| crystal | symmetry | functional | remark | result |
|---|---|---|---|---|
| NaSiGe5 | Cmc21, orthorhombic | DFT-r2SCAN | - | unit cell volume (Z = 4) 600.3 Å³ |
| zinc-blende BP | - | DFT (LDA) | - | volume of the conventional unit cell (Z = 4) 90.54 Å³ |
| Bi4Ge3O12 | I4/mmm | r2SCAN+D3(BJ) | - | unit cell volume 449.7 Å³; number of formula units Z 2; volume per atom 11.84 Å³ |
| layered hexagonal AlN | P63/mmc, hexagonal | DFT-PBE | - | conventional cell volume 39.98 Å³; number of atoms in the cell 4 |
| Pt5Al6 | Immm, orthorhombic | DFT-PBEsol | - | cell volume (Z = 2) 329.9 Å³; volume per atom 14.99 Å³ |
| CuGaO2 | P3m1 | DFT-PBEsol | - | conventional cell volume (Z = 1) 47.38 Å³ |
| LiHf3O6 | Cm | DFT-PBEsol | - | volume of the unit cell 240.7 Å³; number of atoms in the cell 20 |
| GaAs | P63/mmc, hexagonal | DFT-PBEsol | - | unit cell volume (4 atoms) 75.90 Å³ |
| CrPd2Au6 | C2/m, monoclinic | DFT-r2SCAN | - | unit-cell volume (Z = 2) 299.7 Å³; volume per atom 16.65 Å³ |
| MgMnTiO4 | P4322, tetragonal | r2SCAN+U | - | unit-cell volume 315.8 Å³; number of atoms in the cell 28; volume per atom 11.28 Å³ |
| Hf8SbTe7Se32 | C2/m, monoclinic | DFT (LDA) | - | cell volume V 2381 Å³; number of atoms in the cell 96 |
| NbPd15B8 | Cm, monoclinic | DFT-r2SCAN | - | unit cell volume (48 atoms) 616.8 Å³; volume per atom 12.85 Å³ |
| GaB3N4 | Imm2, orthorhombic | GFN1-xTB (tight binding) | doubtful: it relaxed to a cell whose proportions differ from the given one's by over 8% | unit cell volume 187.7 Å³; number of formula units Z 2 |
| KLu2FeO6 | R-3 | DFT-PBEsol | - | cell volume V (hexagonal axes) 406.3 Å³; number of formula units Z 3 |
| BaTiOF4 | Pbcm | DFT-r2SCAN | - | conventional cell volume 391.4 Å³; number of formula units Z 4; volume per atom 13.98 Å³ |
| ZnPb2Br5Cl | Cm | PET-OMat-S (machine-learned potential) | - | conventional cell volume 636.7 Å³; number of formula units Z 2; volume per atom 35.37 Å³ |
| YLuSi2O7 | C2 | SevenNet-0 (machine-learned potential) | - | unit cell volume 287.1 Å³; number of atoms in the cell 22 |
| CrNb2CN2 | P-3m1 | DFT (LDA) | - | cell volume V (Z = 1) 59.74 Å³; volume per atom 9.956 Å³ |
| GaAl5P3As3 | P3m1 | GFN1-xTB (tight binding) | - | cell volume V 260.5 Å³; number of formula units Z 1 |
| LiTl4Br3I2 | C2/m, monoclinic | PET-MAD-S 1.6 (machine-learned potential) | - | cell volume V 734.0 Å³; number of atoms in the cell 20; volume per atom 36.70 Å³ |
| HoNi2B | Pnma | r2SCAN+rVV10 | - | volume of the conventional unit cell (Z = 4) 198.2 Å³ |
| MgTiO3 | R32, rhombohedral | r2SCAN+U | - | unit cell volume (hexagonal axes) 306.3 Å³; number of formula units Z 6 |
| Tl2PuSnSe4 | P2/m, monoclinic | r2SCAN+rVV10 | - | conventional cell volume (8 atoms) 232.1 Å³ |
| La2Pd4P3 | I-4m2 | DFT-r2SCAN | - | cell volume V (18 atoms) 340.4 Å³; volume per atom 18.91 Å³ |
| Pb2TiO5 | Aea2, orthorhombic | r2SCAN+rVV10 | - | cell volume (Z = 4) 432.3 Å³ |
| ZrO2 | P42/nmc | DFT (LDA) | - | unit cell volume (Z = 2) 65.06 Å³ |
| AuSn2 | Fm-3m, cubic | OFR2 | - | volume of the conventional unit cell 297.6 Å³; number of atoms in the cell 12 |
| ZrCuGaAl | Pmmm, orthorhombic | DFT-PBEsol | - | unit cell volume 63.11 Å³; number of formula units Z 1; volume per atom 15.78 Å³ |
| Ba2BiInS5 | Cmc21, orthorhombic | r2SCAN0 | - | cell volume V 991.1 Å³; number of atoms in the cell 36; volume per atom 27.53 Å³ |
| Au2CuSn | P-6m2, hexagonal | DFT-PBEsol | - | cell volume V 77.86 Å³; number of formula units Z 1; volume per atom 19.47 Å³ |
| Lu2WO6 | P2/c, monoclinic | r2SCAN+U | - | cell volume 429.5 Å³; number of atoms in the cell 36 |
| LaYAg2O2 | Imma, orthorhombic | DFT-PBEsol | - | cell volume V (24 atoms) 460.2 Å³; volume per atom 19.18 Å³ |